* Br5Ca2GeSb [#156]: r2SCAN+rVV10 ρ 3.84 g/cm^3, atomization energy per atom 3.67 eV atom⁻¹
* GaTeCl [P63mc]: r2SCAN+D4 ρ 4.18 g/cm^3, energy above the convex hull of competing phases 28 meV/atom [measured: GaTeCl (phase not stated): density = 4.17 g/cm³]
* Co2SbSc [#225]: GGA-PBE ρ 7.88 g/cm^3, energy above the convex hull of competing phases 72 meV/atom, atomization energy per atom 4.62 eV atom⁻¹, N(EF) 0.20 per eV per atom
* O13Pb3Sb2Ta2 [#8]: r²SCAN ρ 8.15 g/cm^3, atomization energy per atom 5.41 eV atom⁻¹
* LiN3Ti2 [#12]: r²SCAN ρ 4.29 g/cm^3, energy above the convex hull of competing phases 19 meV/atom, atomization energy per atom 5.81 eV atom⁻¹, N(EF) 0.01 per eV per atom
* 4H-Au [P63/mmc]: GGA-PBEsol ρ 19.28 g/cm^3, mean nearest-neighbor separation 2.865 Å, lattice constant a 2.865 Å, unit-cell parameter c 9.547 Å, Au-site bond length averaged over the 12 nearest neighbours 2.884 Å [measured: Au (fc cubic, Fm-3m): density = 19.3 g/cm³ (293 K)]
* Ba3Cu2Li4S6 [#139]: r²SCAN ρ 4.22 g/cm^3, energy above the convex hull of competing phases 22 meV/atom, atomization energy per atom 4.13 eV atom⁻¹
* perovskite CdO3V: r²SCAN ρ 6.65 g/cm^3, atomization energy per atom 4.94 eV atom⁻¹, N(EF) 0.257 per eV per atom
* Ca2EuO6Ta [#148]: r²SCAN ρ 6.14 g/cm^3, energy above the convex hull of competing phases 52 meV/atom, atomization energy per atom 6.38 eV atom⁻¹
* ScGeS3 [R-3]: LDA ρ 3.48 g/cm^3
* Ba2NiTcO6 [Fm-3m]: r2SCAN+U ρ 6.75 g/cm^3, energy above the convex hull of competing phases -15 meV/atom, N(EF) 0.46 per eV per atom
* BrISi6 [#10]: r2SCAN+D4 ρ 3.20 g/cm^3, energy above the convex hull of competing phases 45 meV/atom
* HoIr2BeSi [I4mm]: GGA-PBE ρ 12.41 g/cm^3, energy above the convex hull of competing phases -22 meV/atom, N(EF) 0.43 per eV per atom
* ReTaTi2 [#139]: r²SCAN ρ 11.93 g/cm^3, atomization energy per atom 6.33 eV atom⁻¹, N(EF) 1.32 per eV per atom
* Be3Al2Si6O18 [P6/mcc]: GGA-PBEsol ρ 2.61 g/cm^3 [measured: density = 2.66 g/cm³ (beryl)]
* ZrPt [Pnma]: r²SCAN ρ 12.43 g/cm^3, energy above the convex hull of competing phases 16 meV/atom, atomization energy per atom 6.88 eV atom⁻¹, N(EF) 0.65 per eV per atom
* Ru2TaV [#225]: GGA-PBE ρ 12.06 g/cm^3, energy above the convex hull of competing phases 25 meV/atom, atomization energy per atom 7.00 eV atom⁻¹, N(EF) 1.40 per eV per atom
* AgInS2 [R-3m]: r2SCAN+rVV10 ρ 6.07 g/cm^3, energy above the convex hull of competing phases 5 meV/atom, atomization energy per atom 3.54 eV atom⁻¹ [measured: AgInS2 (chalcopyrite, I-42d): density = 5 g/cm³ (low-temperature form)]
* Sm2Ni2Zn [Immm]: GGA-PBE ρ 8.27 g/cm^3, energy above the convex hull of competing phases -5 meV/atom, N(EF) 0.72 per eV per atom
* As4BrO6Rb [#191]: r2SCAN+rVV10 ρ 4.31 g/cm^3, energy above the convex hull of competing phases -39 meV/atom, atomization energy per atom 4.09 eV atom⁻¹
* Ba7N9NbSi2 [#11]: r²SCAN ρ 5.67 g/cm^3, energy above the convex hull of competing phases 45 meV/atom, atomization energy per atom 4.95 eV atom⁻¹
* Cl2Li5P [#166]: r²SCAN ρ 1.57 g/cm^3, energy above the convex hull of competing phases 116 meV/atom, atomization energy per atom 3.05 eV atom⁻¹
* Ag2Na2Sn [#164]: r²SCAN ρ 5.12 g/cm^3, atomization energy per atom 2.27 eV atom⁻¹, N(EF) 0.318 per eV per atom
* AlLu2O6Ti [#225]: GGA-PBEsol ρ 8.233 g/cm^3, mean nearest-neighbor separation 1.999 Å, lattice constant a 7.490 Å, Lu-site bond length averaged over the 12 nearest neighbours 2.648 Å
* Ag2S4SiSr [#23]: r2SCAN+rVV10 ρ 4.42 g/cm^3, energy above the convex hull of competing phases -15 meV/atom, atomization energy per atom 4.20 eV atom⁻¹ [measured: Ag2S4SiSr (tetragonal, I-42m): density = 4.379 g/cm³ (X-ray density)]
* TlCu(CN)2 [P4/mmm]: r²SCAN ρ 4.43 g/cm^3, energy above the convex hull of competing phases 303 meV/atom, atomization energy per atom 4.83 eV atom⁻¹
* As2Cl6O3Zn3 [#217]: r2SCAN+rVV10 ρ 3.07 g/cm^3, energy above the convex hull of competing phases 55 meV/atom, atomization energy per atom 3.30 eV atom⁻¹
* CaO3Re [#62]: r²SCAN ρ 7.78 g/cm^3, atomization energy per atom 5.94 eV atom⁻¹
* AgCd2Xe2I5 [Cm]: r2SCAN+D4 ρ 4.42 g/cm^3
* AgSbYb [#186]: r²SCAN ρ 9.15 g/cm^3, energy above the convex hull of competing phases -26 meV/atom, atomization energy per atom 3.25 eV atom⁻¹, N(EF) 0.18 per eV per atom
* CsNbBr6 (cesium hexabromoniobate(V)) [#216]: r²SCAN ρ 3.70 g/cm^3, energy above the convex hull of competing phases 13 meV/atom, atomization energy per atom 3.21 eV atom⁻¹
* Li2CrO3 [P-1]: r2SCAN+U ρ 3.99 g/cm^3, energy above the convex hull of competing phases 114 meV/atom